Ag2ZnBr4 [Aem2] / PET-MAD-S 1.6 (machine-learned potential) / conventional cell volume (28 atoms): 834.8 Å³
MgScPt₄Ga₂ intermetallic [Amm2, orthorhombic] / PET-OMAD-S (machine-learned potential) / unit cell volume (16 atoms): 254.9 Å³ / volume per atom: 15.93 Å³
BeCO3 [C2221] / r²SCAN0 / unit-cell volume (20 atoms): 145.8 Å³
Ni / rev-vdW-DF2 / unit cell volume: 42.64 Å³ / number of atoms in the cell: 4
LiSbTi₂S₆ [R3, rhombohedral] / SevenNet-l3i5 (machine-learned potential) / unit cell volume (hexagonal axes, 30 atoms): 601.7 Å³ / volume per atom: 20.06 Å³
MoPb₂ intermetallic [P6₂22, hexagonal] / EAM (force field) / cell volume (Z = 3): 229.2 Å³
AlCu₂InO₄ (aluminum copper indium oxide) [P3̄m1, trigonal] / PBE / conventional cell volume: 97.53 Å³ / number of formula units Z: 1
fluorite-type MgH₂ / PBE / unit cell volume: 107.9 Å³ / number of formula units Z: 4